formula	space group	theory	B0 [GPa]	measured
Mo1 Pt3	Pmmn	r2SCAN meta-GGA	290	-
MoB2S4	P3m1	r2SCAN+rVV10	58	-
Fe1 Nb1 Te2	P21/c	r2SCAN+rVV10	36	-
Fe4 Sc1 Si2	Pnnm	r2SCAN meta-GGA	139	-
In4SnGeSe8	R3m	r2SCAN+rVV10	49	-
Ba4Cu3ReO12	I4/mmm	r2SCAN+U	103	-
Ba11Sb10	Immm	r2SCAN+rVV10	32	-
ordered GaSe0.75S0.25	P63mc	r2SCAN+rVV10	33	-
Bi3 N1 Sc5	P63/mcm	r2SCAN meta-GGA	71	-
TiCu4Zn	Pmmm	r2SCAN meta-GGA	144	-
Ir3 O8 Sr2	C2/m	r2SCAN meta-GGA	129	-
MgAl2O4 spinel	Fd-3m	revPBE	173	bulk modulus 197 GPa (spinel)
Cu2 Mg1 S3 Se1 Si1	Cm	r2SCAN meta-GGA	77	-
Ba3 Cl1 In1 S4	I4/mcm	r2SCAN+rVV10	44	-
Bi1 In1 S6 Sb2	Cm	rVV10	36	-
Er2SbI2	P-3m1	r2SCAN+D4	24	-
Mn1 Nb6 Ru1	I4/mmm	r2SCAN meta-GGA	175	-
Bi5 Na4 Sn2	P2/m	r2SCAN+rVV10	25	-
Gd4 Mo4 O11	Pbam	r2SCAN+U	132	-
thulium orthoferrite	Pnma	r2SCAN+U	200	-
Hf3 N2 O3	Cm	r2SCAN meta-GGA	199	-
B4 Mg1 Sc1	Immm	r2SCAN meta-GGA	175	-
Ni2 Pt1 Zr1	P4/mmm	r2SCAN meta-GGA	203	-
Ba1 Hg1 In3	I-4m2	MACE-MPA-0 (machine-learned potential)	32	-
O12 Sc4 Sn3	P-1	r2SCAN meta-GGA	188	-
MnWO3F2	Cmcm	r2SCAN+U	96	-
BaI2·2H2O	C2/c	r2SCAN meta-GGA	24	-
Ga2 O9 Y4	P21/c	r2SCAN meta-GGA	123	-
potassium antimonide	P63/mmc	DFT (PBEsol)	13	-
MgCr5S8	I-4m2	r2SCAN meta-GGA	86	-
Cu1 Mg1 N1	P42/mmc	MACE-MPA-0 (machine-learned potential)	109	-
Ga5 H1 O8	P63mc	r2SCAN meta-GGA	195	-